In2TeSe2 [R3m], start: HSE06 | G₀W₀@HSE06 | smallest direct quasiparticle gap from G0W0 on top of HSE06: 0.60 eV | minimum direct gap minus fundamental gap (G0W0 on HSE06): 0.00 eV